First-principles data

Task: estimate the r2SCAN result for Sn2Zr3ScC2 [P3m1, #156].
Answer: unscreened plasma energy of free electrons 4.14 eV, least unscreened plasma energy over polarisations 2.57 eV, lowest plasmon 15.97 eV, sunlight absorbed by an opaque piece 47 %, daylight through a 10 nm film 25 % and width of hyperbolic range 0.00 eV